Crystal	Symmetry	Method	Longitudinal wave speed cL in a polycrystal [km/s]	Shear sound speed (polycrystalline) [km/s]	Elastic Debye temperature θD [K]
In2 N1 Ni6	Fm-3m, #225	HSE06	5.071	2.458	360.2
F1 Mg6 N1 Pb1 Sn1	F-43m, #216	PBEsol	4.706	2.643	336.7
Mo1 Nb1 Pt6	P-6m2, #187	HSE06	4.873	2.473	332.7
ZrTiNi4Si4	Cmmm	HSE06	6.846	3.583	506.0